crystal; space group; case; functional; remark; highest zone-center phonon frequency [cm⁻¹]
Ag1 Ga2 Zr1; No. 123; at p = 3 GPa; PET-OMAD-S (machine-learned potential); without LO-TO splitting; 227
chalcopyrite CuBS2; -; -; DFT (r2SCAN); without LO-TO splitting; 653
Pt2 Sc1 Y1; No. 38; -; PET-MAD-S 1.6 (machine-learned potential); without LO-TO splitting; 201
neodymium tetraboride (NdB4); No. 127; -; DFT (r2SCAN); without LO-TO splitting; 1113